DFT results

With r2SCAN+rVV10 shifted to the HSE06 gap, we obtain for monoclinic Tb$_2$PmK$_3$Te$_6$ [C2/m] (remark: 4f levels left out) a theoretical onset above band gap of 0.91 eV, an onset of direct absorption at 10 per μm of 2.88 eV, a direct absorption at 589 nm of 0.00 per μm and an efficiency of an ideal solar cell 0.5 μm thick by direct absorption of 4.7 %.
With PET-OMat-S (machine-learned potential), we obtain for orthorhombic In$_2$ZnAg [Amm2] (remark: without LO-TO splitting) a highest zone-center phonon frequency of 156 cm⁻¹.
Calculations on PbCu2SiS4 [P3_221] with r2SCAN yield a distance to the next valence band of 0.00 eV.
With r2SCAN+rVV10, we obtain for CrSi2-type tantalum digermanide (0001) on hexagonal Ta$_3$AlC$_2$(0001) a work of separation of 4.67 J/m², a shortest distance across of 2.59 Å and a contact potential of -0.772 eV.
With r2SCAN+rVV10, we obtain for triclinic C$_{12}$H$_9$ClN$_2$O$_4$ [P$\bar{1}$] an energy above hull of 510 meV/atom, a cohesive energy of 4.91 eV/atom and a density of 1.72 g/cm³.
Calculations on Ni2Pt3Zn4 [C2/m] with r2SCAN yield a formation energy of -0.40 eV per atom.
Calculations on CdCl2-type CdBr2 [R-3m] (at 300 K) with r2SCAN+rVV10 yield a frequency below which heat is carried (50%) of 33 cm-1 and a frequency below which heat is carried (90%) of 85 cm-1.
Calculations on orthorhombic Zn$_3$Rb$_2$S$_4$ [Ibam] with r2SCAN yield an elastic constant (C11) of 59.2 GPa, an elastic constant (C12) of 26.9 GPa, an elastic constant (C13) of 16.6 GPa, an elastic constant (C22) of 56.5 GPa, an elastic constant (C23) of 21.0 GPa and an elastic constant (C33) of 51.2 GPa.
Calculations on cubic IrCoMnSi [F$\bar{4}$3m] with r2SCAN yield a rms displacement along one axis at 298 K (Mn) of 0.060 Å, a rms displacement along one axis at 298 K (Co) of 0.065 Å, a rms displacement along one axis at 298 K (Ir) of 0.058 Å and a rms displacement along one axis at 298 K (Si) of 0.067 Å.
Calculations on HgCdTe2 [Pnma] with r2SCAN+rVV10 yield an electron density of states mass of 0.16 m_e, an effective density of conduction states at 300 K of 1.6e+18 per cm³, a distance to the next conduction band of 0.46 eV, a hole mass of 0.34 m_e, a hole density of states mass of 0.63 m_e and an effective density of valence states at 300 K of 1.3e+19 per cm³.
With r2SCAN, we obtain for Ti4Re3Ni [Im-3m] a root-mean-square Fermi velocity of 4.20 10⁵ m/s, a plasma frequency along a of 5.01 eV, a plasma frequency along b of 5.01 eV and a plasma frequency along c of 5.01 eV.
With HSE06, we obtain for monoclinic Al$_2$InP$_3$ [Cc] a theoretical least direct gap of 2.50 eV.